{"compound": "CsErCdTe3", "space_group": "Cmcm", "system": "temperature: 300", "method": "Boltzmann equation in the hybrid HSE06", "mean lattice thermal conductivity at 300 K by the Boltzmann equation in HSE06 [W/(m K)]": 0.63, "lattice thermal conductivity in its worst direction at 300 K by the Boltzmann equation in HSE06 [W/(m K)]": 0.24, "ratio of the best direction's lattice thermal conductivity to the worst's at 300 K by the Boltzmann equation in HSE06": 4.29, "mean width of the phonons, as a share of their frequency, at 300 K by the Boltzmann equation in HSE06 [%]": 2.93, "share of the lattice thermal conductivity that is tunnelling between modes at 300 K by the Boltzmann equation in HSE06 [%]": 11.27}
{"compound": "VOF", "space_group": "Pnma", "system": "temperature: 300", "method": "Boltzmann equation in the hybrid HSE06", "remark": "without scattering by spins, k-mesh untested", "mean lattice thermal conductivity at 300 K by the Boltzmann equation in HSE06 [W/(m K)]": 16.11, "lattice thermal conductivity in HSE06 at 300 K in the worst direction [W/(m K)]": 10.59, "ratio of the lattice thermal conductivity in HSE06 at 300 K in the best direction to that in the worst": 2.5}